Calculated properties

crystal, symmetry, lab value, functional, result
CsCe2AgS5, "I4/mcm, tetragonal", -, r2SCAN+rVV10, ΔE_hull 66 meV atom⁻¹; cohesion energy 4.77 eV per atom; mass per unit volume 5.13 g/cm^3
NaYGe2Br8, P-1, -, r2SCAN+rVV10, ΔE_hull 31 meV atom⁻¹; cohesion energy 3.38 eV per atom; mass per unit volume 4.03 g/cm^3
C17H17N3O3, "P-1, triclinic", -, r2SCAN+rVV10, ΔE_hull 210 meV atom⁻¹; cohesion energy 5.00 eV per atom; mass per unit volume 1.47 g/cm^3
C9H9NO2S, "P-1, triclinic", -, r2SCAN+rVV10, ΔE_hull 246 meV atom⁻¹; cohesion energy 4.88 eV per atom; mass per unit volume 1.50 g/cm^3
C19H13BrO, "P-1, triclinic", -, r2SCAN+rVV10, ΔE_hull 197 meV atom⁻¹; cohesion energy 5.35 eV per atom; mass per unit volume 1.63 g/cm^3
Yb4Mg3H14, P-62m, -, r2SCAN meta-GGA, ΔE_hull 14 meV atom⁻¹; cohesion energy 2.70 eV per atom; mass per unit volume 5.95 g/cm^3; DFT+SOC formation energy -0.508 eV per atom
La3YTe6, "P21/c, monoclinic", -, r2SCAN+rVV10, ΔE_hull 70 meV atom⁻¹; cohesion energy 4.97 eV per atom; mass per unit volume 5.90 g/cm^3; DFT+SOC formation energy -1.760 eV per atom
NH4HCO3, "Pccn, orthorhombic", density = 1.58 g/cm³ (293 K), r2SCAN+rVV10, ΔE_hull 0.0 meV atom⁻¹; cohesion energy 4.24 eV per atom; mass per unit volume 1.64 g/cm^3
C8H16O4, I4, -, r2SCAN+rVV10, ΔE_hull 154 meV atom⁻¹; cohesion energy 4.34 eV per atom; mass per unit volume 1.38 g/cm^3
Sr2SnTe3, Immm, -, r2SCAN+rVV10, ΔE_hull 38 meV atom⁻¹; cohesion energy 3.89 eV per atom; mass per unit volume 5.27 g/cm^3; DFT+SOC formation energy -1.406 eV per atom
LiIn4Cl5, "I4/m, tetragonal", -, r2SCAN+rVV10, ΔE_hull 31 meV atom⁻¹; cohesion energy 3.08 eV per atom; mass per unit volume 4.09 g/cm^3
Cs2Y2ZrSe6, "C2/m, monoclinic", -, r2SCAN+rVV10, ΔE_hull 0.0 meV atom⁻¹; cohesion energy 4.87 eV per atom; mass per unit volume 4.62 g/cm^3
Ba2PuNbO6, "C2/m, monoclinic", -, r2SCAN+U, ΔE_hull 0.0 meV atom⁻¹; mass per unit volume 7.46 g/cm^3
YbFe4Cm3O12, "Pm, monoclinic", -, r2SCAN+U, ΔE_hull 9 meV atom⁻¹; mass per unit volume 9.48 g/cm^3; total moment μ_tot 6 μB per formula unit; DFT+SOC formation energy -2.687 eV per atom
CsCrCl3, "C2/c, monoclinic", -, r2SCAN+U+rVV10, ΔE_hull 0.0 meV atom⁻¹; mass per unit volume 3.53 g/cm^3
MgCd3Cl8, R-3m, -, r2SCAN+rVV10, ΔE_hull 7 meV atom⁻¹; cohesion energy 2.98 eV per atom; mass per unit volume 3.70 g/cm^3